DFT results

FeSe$_5$Th$_2$ [No. 15] by r²SCAN -> unit-cell volume 789.4 Å³, number of formula units Z 4
NaAlSnTeSe3 [P1] by PET-OMat-S (machine-learned potential) -> cell volume V 230.2 Å³, number of formula units Z 1